Simulation summary

GaAuLaCd (space group F-43m, cubic)
functional: SCAN
unit-cell volume: 358.9 Å³
number of formula units Z: 4
volume per atom: 22.43 Å³

Rb2Ga2Se3S (space group P1)
functional: HSE06
conventional cell volume: 261.9 Å³
number of atoms in the cell: 8

Ge2S3Se (space group P3m1, trigonal)
functional: MACE-MPA-0+D3(BJ) (machine-learned potential)
unit-cell volume (12 atoms): 241.8 Å³

CdK4As2 (space group R-3m, rhombohedral)
functional: LDA
volume of the conventional unit cell (hexagonal axes): 742.0 Å³
number of atoms in the cell: 21

Cu2InGaS4 (space group I-42m)
functional: r²SCAN
volume of the conventional unit cell (16 atoms): 317.1 Å³

Pm31CaN31S (space group P-1, triclinic)
functional: r²SCAN
volume of the unit cell: 1072 Å³
number of atoms in the cell: 64

Ti2NiFeO6 (space group R3, rhombohedral)
functional: CHGNet 0.3.0 (machine-learned potential)
unit cell volume (hexagonal axes, Z = 3): 318.3 Å³
volume per atom: 10.61 Å³

Pd5YSe (space group P4/mmm, tetragonal)
functional: r²SCAN
cell volume (7 atoms): 121.4 Å³

CsVBr6 (space group F-43m)
functional: HSE06
conventional cell volume (Z = 4): 1288 Å³

CsLuPoTe (space group I212121)
functional: HSEsol
conventional cell volume: 771.0 Å³
number of atoms in the cell: 16

ZnTe (space group P6_3/mmc, hexagonal)
functional: rSCAN
cell volume V: 94.82 Å³
number of atoms in the cell: 4

TiSi2O6 (space group C222)
functional: PBEsol
unit cell volume: 282.4 Å³
number of formula units Z: 2
volume per atom: 15.69 Å³

Al3Au6Nb2Ta (space group Cmmm, orthorhombic)
functional: PBEsol
unit cell volume: 393.5 Å³
number of atoms in the cell: 24

Ga3AlAsSb3 (space group Pmm2, orthorhombic)
functional: PET-MAD-S 1.6 (machine-learned potential)
unit-cell volume: 218.7 Å³
number of atoms in the cell: 8

RhCrV2Ta2 (space group Pm, monoclinic)
functional: r²SCAN
unit cell volume: 87.67 Å³
number of formula units Z: 1

ErYSeO6 (space group P312)
functional: r²SCAN+rVV10
unit cell volume (Z = 1): 113.7 Å³
volume per atom: 12.63 Å³

Zn2Rh4CoGe (space group P4/mmm, tetragonal)
functional: r²SCAN
unit-cell volume (8 atoms): 105.8 Å³

Ru2PbBaO6 (space group Imm2, orthorhombic)
functional: LDA
cell volume (20 atoms): 240.3 Å³
volume per atom: 12.01 Å³

Mg2HgZnS4 (space group P-4m2)
functional: PET-MAD-S 1.6 (machine-learned potential)
conventional cell volume: 181.5 Å³
number of formula units Z: 1

cubic TiBaO3
functional: PBEsol
unit-cell volume (5 atoms): 62.67 Å³

Pb3MnS2Te2 (space group R-3m, rhombohedral)
functional: PBEsol
unit cell volume (hexagonal axes, 24 atoms): 640.3 Å³
volume per atom: 26.68 Å³

CaCuI (space group P-3m1)
functional: r²SCAN+rVV10
unit cell volume (6 atoms): 173.0 Å³
volume per atom: 28.84 Å³

Pd5Ir3 (space group Cmmm, orthorhombic)
functional: r²SCAN
unit cell volume: 234.3 Å³
number of formula units Z: 2
volume per atom: 14.64 Å³

Be2AuHf2 (space group P4/mbm, tetragonal)
functional: r²SCAN
volume of the unit cell: 150.5 Å³
number of atoms in the cell: 10

WSTe (space group Pm, monoclinic)
functional: PET-OMat-S+D3(BJ) (machine-learned potential)
unit cell volume: 126.2 Å³
number of atoms in the cell: 6

V3Mo3Al2C4 (space group P-3m1)
functional: PBEsol
volume of the conventional unit cell: 137.8 Å³
number of atoms in the cell: 12

Fe2MnB (space group I-4, tetragonal)
functional: r²SCAN
conventional cell volume: 324.1 Å³
number of atoms in the cell: 32
volume per atom: 10.13 Å³

GaKCs2F6 (space group Fm-3m, cubic)
functional: r²SCAN
cell volume V: 723.7 Å³
number of formula units Z: 4

Nb2CuNa3Sb2O12 (space group R-3, rhombohedral)
functional: r²SCAN
unit cell volume (hexagonal axes): 1504 Å³
number of atoms in the cell: 120
volume per atom: 12.53 Å³

KLiPbO2 (space group C2/m)
functional: r²SCAN+rVV10
volume of the unit cell: 346.6 Å³
number of atoms in the cell: 20

AlPt2Cr (space group P4/mmm, tetragonal)
functional: PBEsol
cell volume (4 atoms): 57.16 Å³

MgCdTe2 (space group P3m1)
functional: PBE
cell volume V: 140.5 Å³
number of formula units Z: 1